DFT results

Q: What does r2SCAN give for the S 2p core level of 1T-platinum disulfide (space group P-3m1) (reference: 2H-TaS2, in space group 194)?
A: The core-level binding energy referenced to the VBM is 161.68 eV, the core-level ΔE$_{b}$ is 0.87 eV, the initial-state shift is 1.00 eV and the final-state contribution to the core-level shift is -0.13 eV.

Task: estimate the r2SCAN result for MgFe$_{2}$ (space group P6$_{3}$/mmc).
Answer: hyperbolic bandwidth 0.00 eV and average interband ε₂ between 800 and 2500 nm 33

Task: estimate the HSE06 + spin-orbit coupling result for electrons as charge carriers in InAsTe$_{3}$ (space group P2$_{1}$/m).
Answer: thermopower at 300 K for a doping level of 1e+18 cm⁻³ -94 μV K⁻¹, thermopower at 300 K for a doping level of 1e+19 cm⁻³ -126 μV K⁻¹ and thermopower at 300 K for a doping level of 1e+20 cm⁻³ -56 μV K⁻¹

Task: estimate the r2SCAN result for Ca$_{4}$AlSi$_{3}$ (space group Pmm2).
Answer: unscreened Drude ħω_p 2.42 eV, smallest principal Drude plasma energy ħω_p 0.70 eV, lowest-energy plasmon 13.06 eV, solar energy absorption of an opaque layer 59 %, fraction of daylight transmitted by a 10-nm-thick film 33 % and hyperbolic bandwidth 0.40 eV

Task: estimate the r2SCAN result for the O 1s core level of H-type La2Si2O7 (space group P-1) (reference: IrO2, in space group 136).
Answer: core-level binding energy referenced to the VBM 528.48 eV, core-level ΔE$_{b}$ -1.52 eV, initial-state shift -3.80 eV and final-state contribution to the core-level shift 2.28 eV

Task: estimate the r2SCAN + spin-orbit coupling result for holes in WMoSeS3 (space group P3m1) (remark: The undoped crystal's own electrons and holes change the coefficient by 10 μV/K or more up to 10¹⁹ per cm³ at 900 K, and the second set's often at heavier doping and lower temperature too. Those values hang on the gap, and on giving electrons and holes the same relaxation time. r2SCAN usually makes a gap too narrow. HSE06 gives these bands a gap of 1.08 eV).
Answer: thermopower at 300 K for a doping level of 1e+18 cm⁻³ 458 μV K⁻¹, thermopower at 300 K for a doping level of 1e+19 cm⁻³ 263 μV K⁻¹, thermopower at 300 K for a doping level of 1e+20 cm⁻³ 103 μV K⁻¹ and thermopower at 300 K for a doping level of 1e+21 cm⁻³ 36 μV K⁻¹

Q: What does r2SCAN give for Dy3Ir4Ge13 (space group Pm-3n)?
A: The cell volume per atom is 18.1 Å^3/atom.

Q: What does PBEsol+DMFT give for Ti$_{2}$GeN (space group R-3m)?
A: The largest paramagnetic-state d-shell local moment at long times is 0.131 Bohr magnetons, the largest instantaneous d-shell moment m$_{inst}$ is 1.558 Bohr magnetons and the quasiparticle mass enhancement factor m*/m$_{b}$ is 1.199.

Task: estimate the PBEsol result for MnPtCu$_{2}$ (space group I4/mmm) (uniaxial [110] strain of +1.5%).
Answer: lowest optical-branch frequency at the BZ center (negative for an imaginary mode) 155.1 1/cm

Task: estimate the r2SCAN+rVV10 result for NH4ReCl6 (space group C2/c).
Answer: calculated band gap E$_{g}$ 0.00 eV

Task: estimate the Stillinger-Weber (force field) result for Hg5ZnSe2Te4 (space group P3m1).
Answer: lowest optical-branch frequency at the BZ center (negative for an imaginary mode) 19.06 1/cm

Task: estimate the r2SCAN result for Rb4AgNp3O12 (space group Im-3m).
Answer: calculated fundamental gap including spin–orbit effects 0.41 eV

Q: What does r2SCAN give for a (105) slab of Sc$_{5}$IrIn$_{4}$ (space group P4/mmm) (outermost layer Sc, subsurface Sc$_{3}$IrIn$_{4}$)?
A: The mean in-plane tensile surface stress is 1.6 N/m.

Task: estimate the HSE06 result for a vacancy–N defect pair (VO–NO) in IGZO (space group P2/m) (atomically ordered alloy) (remark: the host may rearrange around N_O–v_O(+7); N_O–v_O(+7) may not be converged).
Answer: net spin moment at charge +7 0 Bohr magnetons

Q: What does r2SCAN with HSE06 band edges give for Na on the Pd site (NaPd) in Na$_{2}$PdP$_{2}$O$_{7}$ (space group C2/c) (at the chemical potential limit most favorable to the defect) (remark: further charges may be stable)?
A: The formation energy (charge 0, Fermi level at VBM) is 0.99 eV and the formation energy (charge -1, Fermi level at VBM) is 2.48 eV.

Task: estimate the r2SCAN+rVV10 result for an orthorhombic BaCO$_{3}$ (001)/tetragonal CuInS$_{2}$ (101) junction.
Answer: ideal work of separation (W$_{sep}$) 0.467 J m⁻², shortest interatomic distance across the interface 2.13 Å and dipole potential step across the interface -1.74 eV

Q: What does r2SCAN+rVV10 give for Y$_{4}$CAs (space group C2/c)?
A: The mean Bader atomic volume of yttrium is 24.1 Å^3, the mean Bader atomic volume of carbon is 22.0 Å^3 and the mean Bader atomic volume of arsenic is 35.4 Å^3.

Task: estimate the PBEsol result for CaWS$_{4}$ (space group I4$_{1}$/a) (remark: doubtful).
Answer: average ε$_{∞}$ 7.647 and n$_{avg}$ (long-wavelength limit, mean over directions) 2.765

Q: What does r2SCAN give for Sc$_{8}$CoAu$_{2}$ (space group C2/m)?
A: The Drude plasma frequency is 1.15 eV, the Fermi-surface rms average of v$_{F}$ is 1.46 ×10⁵ m/s, the product of resistivity and mean free path is 59.9 ×10⁻¹⁶ Ω m², the lowest plasma frequency ω$_{p}$ is 1.02 eV, the maximum plasma energy ħω_p is 1.32 eV and the ρ × λ (best axis) is 49.4 ×10⁻¹⁶ Ω m².

Task: estimate the r2SCAN+rVV10 result for CsCeAuTe3 (space group Cmcm).
Answer: VBM-referenced center of mass of the occupied Au 5d partial DOS -3.91 eV, Te 5s orbital occupancy per atom 1.7, VBM-referenced center of mass of the occupied Te 5s partial DOS -10.67 eV, Te 5p orbital occupancy per atom 4.5 and VBM-referenced center of mass of the occupied Te 5p partial DOS -2.01 eV

Task: estimate the r2SCAN+rVV10 result for C$_{14}$H$_{18}$O$_{6}$ (space group P-1).
Answer: nearest-neighbour bond length d(H–O) 1.01 Å, nearest-neighbour bond length d(C–H) 1.08 Å and nearest-neighbour bond length d(C–O) 1.23 Å

Q: What does r2SCAN give for ZnBeS$_{2}$ (space group Pmn2$_{1}$)?
A: The Zn 3d orbital occupancy per atom is 10, the VBM-referenced center of mass of the occupied Zn 3d partial DOS is -6.24 eV, the S 3p orbital occupancy per atom is 4.9 and the VBM-referenced center of mass of the occupied S 3p partial DOS is -2.83 eV.

Task: estimate the r2SCAN result for Zr$_{5}$In$_{2}$Si$_{2}$ (space group Cmce).
Answer: Drude plasma frequency 2.27 eV, Fermi-surface rms average of v$_{F}$ 2.73 ×10⁵ m/s, product of resistivity and mean free path 28.3 ×10⁻¹⁶ Ω m², lowest plasma frequency ω$_{p}$ 1.47 eV, maximum plasma energy ħω_p 2.59 eV and ρ × λ (best axis) 22.6 ×10⁻¹⁶ Ω m²

Task: estimate the r2SCAN result for Y$_{6}$Co$_{2}$Zn (space group Immm) (remark: metallic, and in good metals electrons carry most of the heat).
Answer: B/G 1.91, longitudinal wave speed c$_{L}$ 4.09 km s⁻¹, shear wave velocity 2.27 km s⁻¹, average speed of sound 2.53 km s⁻¹, Debye characteristic temperature 258 K and κ$_{min}$ 0.56 W m-1 K-1

Q: What does LDA give for ordered Zr$_{0.5}$Ti$_{0.5}$N (space group C2) ((010) biaxial strain, ε = -3%)?
A: The calculated band gap E$_{g}$ is 0.00 eV.

Q: What does r2SCAN give for Sc$_{4}$Cr$_{2}$In$_{3}$C$_{3}$ (space group C2/c)?
A: The g(E$_{F}$) is 0.32 per eV per atom.

Task: estimate the r2SCAN result for Ti$_{8}$C$_{3}$Sb$_{2}$N$_{3}$ (space group P-3m1).
Answer: avg. Bader charge (Ti) 1.64 e, avg. Bader charge (C) -1.91 e, avg. Bader charge (Sb) -0.90 e and avg. Bader charge (N) -1.87 e

Q: What does SCAN give for rock-salt magnesium sulfide (space group Fm-3m)?
A: The electron band mass is 0.36 m_0.

Task: estimate the r2SCAN+U result for Li$_{2}$FeScO$_{4}$ (space group Imma).
Answer: enthalpy of formation -2.59 eV atom⁻¹

Q: What does r2SCAN+rVV10 give for Pm-3m FeCo(110) on P63/m Nb3Se4(10-10)?
A: The ideal work of separation (W$_{sep}$) is 1.90 J m⁻², the shortest interatomic distance across the interface is 2.46 Å and the work function of the film minus that of the substrate is 1.34 eV.

Task: estimate the r2SCAN result for ordered Ba$_{0.2}$Sr$_{0.8}$O (space group C2/m).
Answer: energy above the convex hull 17 meV per atom, cohesive energy of the solid 5.26 eV atom⁻¹ and density 5.24 g/cm³

Q: What does r2SCAN give for Y$_{3}$Co$_{2}$Sn$_{7}$ (space group Cmmm)?
A: The EFG V$_{zz}$ (Co) is -0.86 ×10²¹ V/m², the EFG asymmetry parameter η at the Co site is 1, the size of the Co NMR quadrupolar coupling C$_{Q}$ is 8.78 MHz and the maximum cobalt nuclear quadrupole resonance (NQR) frequency is 1.68 MHz.